Calculated properties

[r²SCAN] ScHfGaGe3 (Amm2): ω_p = 5.10 eV, rms band velocity at the Fermi level = 6.94 ×10⁵ m/s, ρλ = 14.0 ×10⁻¹⁶ Ω m², ħω_p,min = 4.05 eV, largest principal plasma frequency = 5.85 eV, figure of merit ρλ along the optimal transport axis = 10.9 ×10⁻¹⁶ Ω m²
[PET-OMat-S (machine-learned potential)] orthorhombic Ta2Ir5Mn (Amm2): average volume per atom = 14.9 A^3/atom
[r²SCAN] tetragonal Hf3Ru2Pd (P4/mmm): product of resistivity and electron mean free path along the c direction = 9.561 10⁻¹⁶ Ω m²
[r²SCAN] orthorhombic Sc6Ru5Au (Immm): bulk modulus K = 147 GPa
[HSE] tetragonal VW8(100) slab (I4/mmm), t_film = 14.1 Å: work function = 4.14 eV
[r²SCAN's bands fitted to HSE06's (with spin-orbit coupling)] Cd2Sn2AsP3 (C2), temperature: 900, bands: hse06, doping: 19: HSE06+SOC band gap of the bands used (negative for band overlap) = 0.95 eV
[BLYP] Ruddlesden-Popper Ba2ZrO4 (I4/mmm), Hf substituting for Ba, 1 in 10 (remark: doubtful: it includes the strain energy of another functional's geometry): substitution energy E_sub = 3.34 eV
[HSE] tetragonal Nb2RuCu (P4/mmm): average DOS within approximately ±0.2 eV of the Fermi level = 0.659 states/eV per atom, mean Fermi velocity ⟨v_F⟩ = 5.571 10⁵ m/s, G_VRH = 62.83 GPa, Young's modulus E in the Hill approximation = 171.7 GPa, elastic tensor component C11 = 245.1 GPa, elastic tensor component C12 = 193.0 GPa
[HSE] orthorhombic Ba2SnO4 (Pbam), cell parameters taken from Ba2PtO4: lowest ω_opt(Γ) (< 0 if imaginary) = 67.36 cm-1
[r²SCAN+rVV10] orthorhombic Sr3As4(100) slab (Fdd2), terminated by 2 As, with 3 Sr beneath, from the bulk band edges: surface EA = 3.18 eV
[r²SCAN+rVV10] trigonal Sn2Mo2SSe7 (P3m1): average DOS within approximately ±0.4 eV of the Fermi level = 0.221 states/eV per atom
[r²SCAN] orthorhombic PuAl4 (Imma): largest sphere-integrated spin magnetic moment = 4.97 μB
[LAK] tetragonal Zr2Si (I4/mcm), ε = +1.5% along [001], all other strain components zero: average DOS within approximately ±0.2 eV of the Fermi level = 0.467 states/eV per atom
[r²SCAN] orthorhombic Sr2CuO3 (Immm), (010)-plane biaxial strain: +2%: lowest ω_opt(Γ) (< 0 if imaginary) = 114.9 cm-1
[r²SCAN] monoclinic Sc2NiPdSb2 (Pm), antimony-121 Mössbauer spectra: average isomer shift relative to InSb = 2.28 mm/s
[r²SCAN+U] rhombohedral DyCu4In3O8 (R-3m) (remark: 4f moments left out): magnetic moment per atom = 0.00 μB/atom
[rev-vdW-DF2] rhombohedral Au3In4 (R-3m) (remark: doubtful: it includes the strain energy of another functional's geometry): formation energy per atom = -0.14 eV/atom
[r²SCAN] cubic ordered Ba0.25Sr0.75O (Pm-3m), (001)-plane biaxial strain: +2%: lowest ω_opt(Γ) (< 0 if imaginary) = 59.96 cm-1
[r²SCAN] LaAuGe (P63mc): partial DOS of La 5d states at E_F per eV and La atom = 0.35, partial DOS of La 4f states at E_F per eV and La atom = 0.029, partial DOS of Au 5d states at E_F per eV and Au atom = 0.021, partial DOS of Ge 4s states at E_F per eV and Ge atom = 0.005, partial DOS of Ge 4p states at E_F per eV and Ge atom = 0.087
[GGA-PBEsol] orthorhombic Si2C5 (Pna21): formation energy per atom = 1.10 eV/atom
[HSE] monoclinic Cs2BaSrH6 (P21/c): theoretical E_g^dir = 3.49 eV
[SCAN] tetragonal Na2LiInI4 (I4/mmm): electron effective mass = 0.25 mₑ
[r²SCAN] La5YN6 (C2/m): E_hull = 36 meV per atom, E_coh = 5.94 eV/atom, crystallographic density D_x = 6.68 g/cc
[r²SCAN] Fe2RhPd (I4/mmm): average volume per atom = 13.6 A^3/atom